r2SCAN+rVV10 predicts that K2Cu7Te6 (R32, No. 155) has a formation energy from the elements of -0.30 eV atom⁻¹.

PET-OMat-S (machine-learned potential) gives NbW2Ta (P2/m, No. 10) (-0.8% biaxial strain in the (001) plane) a cell volume per atom of 17.0 Å³ per atom.